At the Ziman's formula (on r2SCAN's electron-phonon coupling, with PBEsol's spin-orbit correction) level, Ta2HfN [#129] shows a r2SCAN phonon-limited temperature coefficient of resistivity α at 300 K with any correction for spin-orbit coupling of 0.364 % per K.

According to r2SCAN, SnSrCs2O4 [#82] has a DOS effective mass md* of the conduction band of 0.42 m_0, a conduction-band effective DOS at 300 K of 6.9e+18 per cm³, a spacing of the two lowest CBs of 2.53 eV, a hole effective mass mh* of 5.1 m_0, a m*_DOS,h of 8.0 m_0 and a valence-band effective DOS at 300 K of 5.7e+20 per cm³.

At the r2SCAN with HSE06 band edges level, fluorine incorporated on the oxygen sublattice in CdMg2O3 [#164] (1b lattice site, (x, y, z) = (0, 0, 0.5), growth limit where this defect forms most easily) (remark: further charges may be stable) shows a defect formation energy at the valence band maximum (q = +1) of -2.11 eV and a defect formation energy at the valence band maximum (q = 0) of 1.51 eV.

At the PBEsol level, In2AgSb [#123] shows a cell volume per atom of 25 A^3/atom.